{"compound": "CaMnO8S2", "space_group": "C2/m, monoclinic", "method": "SCAN+rVV10", "unit-cell volume [Å³]": 299.0, "number of atoms in the cell": 24}
{"compound": "BaMgO2", "space_group": "Pnma, orthorhombic", "method": "PBEsol", "unit cell volume (16 atoms) [Å³]": 247.2, "volume per atom [Å³]": 15.45}
{"compound": "BaSn2Te3", "space_group": "P-1, triclinic", "method": "PBEsol", "conventional cell volume (12 atoms) [Å³]": 420.3}
{"compound": "C2Hf4N3Nb", "space_group": "Cm, monoclinic", "method": "r2SCAN", "unit cell volume (20 atoms) [Å³]": 235.6}
{"compound": "BrCs3O", "space_group": "Pm-3m, cubic", "method": "PBE", "cell volume V (Z = 1) [Å³]": 204.2, "volume per atom [Å³]": 40.84}
{"compound": "BaPdSr3", "space_group": "I4mm, tetragonal", "method": "PET-OMAD-S (machine-learned potential)", "cell volume [Å³]": 450.5, "number of atoms in the cell": 10}
{"compound": "BaNi2O8P2", "space_group": "R-3, rhombohedral", "method": "CHGNet 0.3.0 (machine-learned potential)", "volume of the unit cell (hexagonal axes, Z = 3) [Å³]": 491.3, "volume per atom [Å³]": 12.60}
{"compound": "AlIn4N5", "space_group": "C2/m, monoclinic", "method": "PET-OMat-S (machine-learned potential)", "unit-cell volume [Å³]": 243.5, "number of atoms in the cell": 20}
{"compound": "FNiO3Sr2", "space_group": "I4mm, tetragonal", "method": "r2SCAN", "conventional cell volume [Å³]": 183.8, "number of formula units Z": 2, "volume per atom [Å³]": 13.13}
{"compound": "TiTeS", "space_group": "Cm", "method": "HSE06+D3(BJ)", "volume of the unit cell [Å³]": 397.3, "number of formula units Z": 6, "volume per atom [Å³]": 22.07}
{"compound": "CeSi", "space_group": "Pnma", "method": "vdW-DF3-opt2", "volume of the conventional unit cell [Å³]": 183.4, "number of formula units Z": 4}
{"compound": "Cu2IrO4", "space_group": "P-1, triclinic", "method": "r2SCAN", "volume of the unit cell [Å³]": 790.0, "number of formula units Z": 11, "volume per atom [Å³]": 10.26}